Computed values

formula & symmetry & method & min. Y–1NN distance [angstrom] & first-shell Y bond distance (max.) [angstrom] \\
\hline
LaYTa$_2$O$_8$ & C2 & r2SCAN meta-GGA & 2.314 & 2.494 \\